Calculated properties

When rhombohedral Sr<sub>2</sub>RhP (R3m, no. 160) is calculated with r2SCAN+rVV10, the shear modulus is 11.3 GPa, the Young's modulus is 30.4 GPa, the Poisson ratio is 0.35, the density is 4.26 g/cm³, the hydrostatic bulk modulus is 30.1 GPa and the universal anisotropy index is 6.5.
We ran DFT-HSE06 on monoclinic Ag<sub>2</sub>Bi<sub>2</sub>WO<sub>7</sub> (Cc, no. 9) and found that its computed band gap is 2.6 eV.
We ran GW (G0W0 from r2SCAN) on rhombohedral Si<sub>5</sub>O(PO<sub>4</sub>)<sub>6</sub> (R-3, no. 148) and found that its computed band gap is 9.8 eV.
When monoclinic ZnTiV(PO<sub>4</sub>)<sub>3</sub> (Cc, no. 9) is calculated with r2SCAN+U, the mean Bader charge (Zn) is 1.48 e, the mean Bader charge (Ti) is 2.48 e, the mean Bader charge (V) is 2.08 e, the mean Bader charge (P) is 3.90 e and the mean Bader charge (O) is -1.48 e.
When tetragonal BeGa<sub>2</sub>SiAs<sub>4</sub> (I-42m, no. 121) is calculated with DFT-r2SCAN, the bulk modulus is 78 GPa.
When tetragonal FrGe<sub>2</sub>F<sub>5</sub> (I4/mmm, no. 139) is calculated with r2SCAN+SOC, the electron effective mass is 2.92 electron masses.
We ran DFT-HSE06 on W at the Hf position complexed with La at the Hf position in HfZrO<sub>4</sub> (Pc, no. 7) (an ordered alloy) (remark: some electrons of La_Hf–W_Hf(-5) may be the host's own; La_Hf–W_Hf(-5) may not be converged; shallow levels aren't counted) and found that its lowest stable charge is -5 e.
When monoclinic Pt<sub>2</sub>GeSi (Cm, no. 8) is calculated with DFT-PBEsol, the bulk modulus is 164 GPa.